Within r2SCAN, Ca2 Rh3 Y2 (R-3m) is found to have a D(EF) of 0.44 per eV per atom.
Ag1 Te5 (Cmcm) was studied in r²SCAN+rVV10, where its D(EF) equals 0.53 per eV per atom.
Pt3 Rh3 V2 (P-6m2) was studied in r2SCAN, where its D(EF) equals 0.82 per eV per atom.
copper diselenide (P6_3/mmc) was studied in r2SCAN, where its D(EF) equals 0.48 per eV per atom.
Hf1 Ni1 Zn11 (C2/m) was studied in r2SCAN, where its D(EF) equals 0.27 per eV per atom.
Al1 Au3 Cu2 (Cmmm) was studied in r2SCAN, where its D(EF) equals 0.27 per eV per atom.
Within r2SCAN, Ce2 Fe2 O3 S2 (I4/mmm) is found to have a D(EF) of 0.67 per eV per atom.
La6PtP2Se3 (C2/m) was studied in r²SCAN+rVV10, where its D(EF) equals 0.54 per eV per atom.
Within r2SCAN, FeCoPd4 (P4/mmm) is found to have a D(EF) of 0.61 per eV per atom.
MgPd2Sb (P4/mmm) was studied in r2SCAN, where its D(EF) equals 0.33 per eV per atom.
SmRhZn (Pnma) was studied in r2SCAN, where its D(EF) equals 0.46 per eV per atom.
MoMnPt14 (P4/mmm) was studied in r2SCAN, where its D(EF) equals 1.06 per eV per atom.